Calculations on Pt$_2$PdV [P4/mmm, #123] with r²SCAN yield a per-atom electron population of the occupied V(3d) states of 3.7, a DOS-weighted average of E − E$_F$ over occupied V 3d states of -2.07 eV, a per-atom electron population of the occupied Pd(4d) states of 9.2, a DOS-weighted average of E − E$_F$ over occupied Pd 4d states of -3.42 eV, a per-atom electron population of the occupied Pt(5d) states of 9.0 and a DOS-weighted average of E − E$_F$ over occupied Pt 5d states of -3.68 eV.